Calculations on CrTa₃ (P4/mmm, #123) with r2SCAN yield a formation energy of 0.07 eV/atom.